When rhombohedral SnBi₃ [R3̄m, rhombohedral] is calculated with r2SCAN+rVV10, the calculated E_g^SOC is 0.00 eV.